Calculations on holes in LiN₃Si₂ (space group Cmc2₁, orthorhombic) with r2SCAN + spin-orbit coupling yield a Seebeck coefficient at 300 K (doping 1e+18 per cm³) of 694 μV/K, a Seebeck coefficient at 300 K (doping 1e+19 per cm³) of 496 μV/K, a Seebeck coefficient at 300 K (doping 1e+20 per cm³) of 299 μV/K and a Seebeck coefficient at 300 K (doping 1e+21 per cm³) of 113 μV/K.
With HSE, we obtain for AlGa₄KP₆Sn (space group P3m1, trigonal) (temperature: 300) a lattice thermal conductivity in its best direction at 300 K by the Boltzmann equation in HSE06 of 18.23 W/(m K), a mean lattice thermal conductivity with one isotope of each element at 300 K by the Boltzmann equation in HSE06 of 13.59 W/(m K), a share of the heat-carrying phonons' scattering that is by four-phonon collisions at 300 K by the Boltzmann equation in HSE06 of 11.6 %, a free path beyond which half of the heat is carried at 300 K by the Boltzmann equation in HSE06 of 56.3 nm, a lattice thermal conductivity along a at 300 K by the Boltzmann equation in HSE06 of 18.23 W/(m K) and a lattice thermal conductivity along b at 300 K by the Boltzmann equation in HSE06 of 18.23 W/(m K).
With r2SCAN+rVV10, we obtain for orthorhombic Cr₃C₂(001) with a fcc Pt(100) overlayer a work of separation of 5.83 J/m², a shortest distance across of 2.24 Å and a contact potential of 1.05 eV.
Calculations on SnTaTi₂ (space group Cmcm, orthorhombic) with r²SCAN yield a states at the Fermi level per eV per atom of its element (Ti 3d) of 1.11, a states at the Fermi level per eV per atom of its element (Ta 5d) of 0.84, a states at the Fermi level per eV per atom of its element (Sn 5s) of 0.008 and a states at the Fermi level per eV per atom of its element (Sn 5p) of 0.15.
With r²SCAN, we obtain for the O 1s photoelectron line of Ba₅Mn₄O₂₁Y₈ (space group I4/m, tetragonal) (reference: IrO2, in space group 136) a binding energy from the valence band top of 529.74 eV, a binding energy shift of -0.26 eV, an initial state part of the shift of -1.61 eV and a screening part of the shift of 1.35 eV.
Calculations on Ge₃La₂SiZn₄ (space group P-4m2, tetragonal) with r²SCAN yield an electrons per atom (filled shells, La 5d) of 2.3, a band centre from the Fermi level (filled shells, La 5d) of -3.46 eV, an electrons per atom (filled shells, La 4f) of 0.2, a band centre from the Fermi level (filled shells, La 4f) of -1.79 eV, an electrons per atom (filled shells, Zn 3d) of 9.9 and a band centre from the Fermi level (filled shells, Zn 3d) of -8.23 eV.
Calculations on hexagonal ZnS(10-10) [4H polytype] with a L21 Co₂FeAl(100) overlayer with r2SCAN+rVV10 yield a shortest distance across of 2.21 Å and an interface dipole of -0.26 eV.
With TPSS, we obtain for AsKO₆Sn₂ (space group Amm2, orthorhombic) (pressure: 6 GPa) a hole mass (harmonic mean over directions) of 1.586 m_e.
With r²SCAN, we obtain for CSeY₂ (space group R-3m, rhombohedral) a shear modulus of 73.2 GPa, a Young's modulus of 178 GPa, a Poisson ratio of 0.21, a density of 5.52 g/cm³, a hydrostatic bulk modulus of 103 GPa and a universal anisotropy index of 0.12.
Calculations on FeRh2Ir5 (space group I4/mmm) with r²SCAN yield a largest spin moment within a sphere of 3.20 μB.
Calculations on K3PaSn2Te6 (space group C2/m) with HSE yield a calculated band gap of 1.6 eV.
Calculations on EuSi (space group Cmcm, orthorhombic) with r²SCAN yield a site moments (Eu) of 6.82 μB and a site moments (Si) of -0.05 μB.
Calculations on AsCa₄ClSe₂ (space group I4/mmm, tetragonal) with GGA-PBEsol yield an elastic constant C33 of 84.02 GPa, an elastic constant C44 of 23.94 GPa, a Poisson's ratio (Hill average) of 0.227, a longitudinal speed of sound in a polycrystal of 4.975 km/s, a transverse speed of sound in a polycrystal of 2.958 km/s and an elastic Debye temperature of 332.4 K.
With r²SCAN, we obtain for Au₃CuIn₃Pd₂ (space group P-62m, hexagonal) a mean Bader charge (Pd) of -0.43 e, a mean Bader charge (Cu) of 0.22 e, a mean Bader charge (Au) of -0.53 e and a mean Bader charge (In) of 0.75 e.
Calculations on an AgSbSn(110) slab (space group F-43m, cubic) (film thickness 7.1 Å) with r²SCAN yield a surface electron affinity of 4.3 eV.
With r2SCAN+rVV10, we obtain for C₁₆H₂₈Mg₃N₂O₂₄ (space group P-1, triclinic) a bulk over shear modulus of 2.05, a longitudinal sound speed of 5.57 km/s, a transverse sound speed of 3.03 km/s, a mean sound speed of 3.38 km/s, a Debye temperature of 489 K and a minimum lattice thermal conductivity of 1.5 W/(m K).
Calculations on a-Zr–Bi–O (18.5 at.% Zr, 17.8 at.% Bi and 63.7 at.% O) with r2SCAN+rVV10 (remark: a learned potential made the glass) yield an electronic dielectric constant of 4.88 and a static dielectric constant of 28.0.
With GGA-PBEsol, we obtain for Pb3Ge6C (space group R3m) a formation energy of 0.4 eV per atom.
Calculations on Ba8AgAu5 (space group I-4) with r²SCAN yield a resistivity times mean free path along worst axis of 31.1 ×10⁻¹⁶ Ω m².
With HSE, we obtain for C₂SiTi₂W (space group P-6m2, hexagonal) a density of states within about 0.4 eV of the Fermi level of 0.294 states/eV per atom.
With r2SCAN+rVV10, we obtain for Bi₂HfSr (space group R-3m, rhombohedral) an elastic constant (C11) of 92.1 GPa, an elastic constant (C12) of 26.2 GPa, an elastic constant (C13) of 39.3 GPa, an elastic constant (C33) of 83.9 GPa, an elastic constant (C44) of 45.4 GPa and an elastic constant (C14) of 19.5 GPa.
With r2SCAN+rVV10, we obtain for LuPSe4 (space group P-1) an electron mass (at 13° from [110]) of 0.48 m_e, an electron mass (at 20° from [1−10]) of 0.57 m_e and an electron mass (at 16° from the normal to the ab plane) of 2.2 m_e.
Calculations on BrILi₂ (space group I-42d, tetragonal) with SevenNet-l3i5 (machine-learned potential) yield an elastic constant C44 of 8.39 GPa, a Poisson's ratio (Hill average) of 0.334, a longitudinal speed of sound in a polycrystal of 2.709 km/s, a transverse speed of sound in a polycrystal of 1.351 km/s and an elastic Debye temperature of 145.7 K.
With r2SCAN+rVV10, we obtain for C₁₄H₁₈Cl₂N₂PdS₂ (space group P2₁/c, monoclinic) a calculated least direct gap of 1.88 eV.
Calculations on the O self-interstitial in δ-O₃SiSr with r2SCAN with HSE06 band edges yield a zero phonon line (hole capture at charge -2) of 3.16 eV, a relaxation energy (hole capture at charge -2) of 1.09 eV, a mean phonon energy (hole capture at charge -2) of 58 meV, a lower bound on the Huang Rhys factor (hole capture at charge -2) of 18.8, a classical barrier to nonradiative capture (hole capture at charge -2) of 0.99 eV and an emission peak if radiative (hole capture at charge -2) of 2.08 eV.
Calculations on Au₂Pt (space group C2/m, monoclinic) (uniaxial [100] strain of -1.2%) with r²SCAN yield a density of states within about 0.2 eV of the Fermi level of 0.489 states/eV per atom and a uniaxial stress, positive in tension of -0.469 GPa.
With r²SCAN, we obtain for Ir₁₂MnRh₃ (space group P4/mmm, tetragonal) a formation energy of -0.1 eV per atom.
With phonons at Γ and the response to a field (r2SCAN), we obtain for ilmenite NaBiO3 (space group R-3) a static permittivity, as AMSET was given it of 9.6 and a polar phonon's effective energy of 53 meV.
Calculations on CrNiTe₄ (space group C2/m, monoclinic) with r2SCAN+rVV10 yield a mean Bader basin volume (Ni) of 12.6 Å³, a mean Bader basin volume (Cr) of 11.8 Å³ and a mean Bader basin volume (Te) of 31.1 Å³.
With r²SCAN, we obtain for NiP₂Zr₂ (space group P6₃/mmc, hexagonal) a phonon energy below which half of the resistivity at 77 K lies of 18 meV.
Calculations on K₂NiS₄V (space group Fddd, orthorhombic) with r2SCAN+rVV10 yield a field gradient Vzz (S) of 4.30 ×10²¹ V/m², a field gradient's asymmetry (S) of 0.51, a quadrupole coupling size (S) of 7.21 MHz and a highest NQR line (S) of 3.75 MHz.
With r²SCAN, we obtain for In2S3 (space group P21/m) a bulk over shear modulus of 2.83, a longitudinal sound speed of 3.15 km/s, a transverse sound speed of 1.55 km/s, a mean sound speed of 1.74 km/s, a Debye temperature of 176 K and a minimum lattice thermal conductivity of 0.40 W/(m K).